Simulation summary

H in P6<sub>3</sub>/mmc, No. 194 / r²SCAN+rVV10 / C11 1.6 GPa / C12 0.0 GPa / C13 0.0 GPa / C33 2.3 GPa / C44 0.7 GPa
Al<sub>2</sub>S<sub>2</sub>Te in I4<sub>1</sub>md, No. 109 / DFT-LDA / E<sub>form</sub> -0.93 eV/atom
Ge<sub>5</sub>Te<sub>6</sub> in C2/m, No. 12 / r²SCAN+rVV10 / N_4s(E<sub>F</sub>) of Ge in states/(eV·Ge atom) 0.24 / N_4p(E<sub>F</sub>) of Ge in states/(eV·Ge atom) 0.13 / N_5s(E<sub>F</sub>) of Te in states/(eV·Te atom) 0.013 / N_5p(E<sub>F</sub>) of Te in states/(eV·Te atom) 0.64
Pnnm FeP2(101) on I41/a BaMoO4(001) / r²SCAN+rVV10 / work of separation 0.75 J m⁻² / shortest interatomic distance across the interface 2.06 Å / dipole-induced potential shift at the interface 0.89 eV